DFT results

[r2SCAN] Hf6NiSb2 (space group P-62m): cell volume (Z = 1) = 184.4 Å³